r²SCAN+rVV10 shifted to the HSE06 gap run on C24H38Cu4I6N4O4 (P-1) finished: refractive index at 589 nm for light polarized at 38° to a = 1.81, index of refraction at 589 nm for light polarized 38° from the c-axis = 1.91, refractive index at 589 nm in a direction 35° from the b axis = 1.97
r²SCAN+U run on CrSnSbO6 (P-31c) finished: ΔE_f = -1.9 eV/atom